DFT results

We ran PBEsol+DMFT at 600 K with a fixed double counting on Ti₇Sn₃H₂ in Cmmm and found that its magnetic ions' share of the states at the poorer edge of the gap by DMFT, taken as 0 if there is no gap or a wide band sets it is 0.00 % and its electronic heat capacity coefficient by DMFT is 33.5 mJ/(mol K²).